Task: estimate the vdW-DF-cx result for MoVS4 (P-6m2).
Answer: unit cell volume 103.4 Å³ and number of atoms in the cell 6

Task: estimate the SevenNet-l3i5+D3(BJ) (machine-learned potential) result for InGaPAs (Pmm2).
Answer: cell volume 96.37 Å³, number of formula units Z 1 and volume per atom 24.09 Å³

Q: What does DFT-PBEsol give for Sr3Al2Sn4 (C2/m)?
A: The unit cell volume is 515.8 Å³ and the number of formula units Z is 2.

Task: estimate the DFT-r2SCAN result for BaSbAs (P2_1/m).
Answer: cell volume V 198.2 Å³ and number of atoms in the cell 6